First-principles data

- cubic Laves phase LaAl2, (100) face: r2SCAN+rVV10 surface energy σ 1.41 J/m^2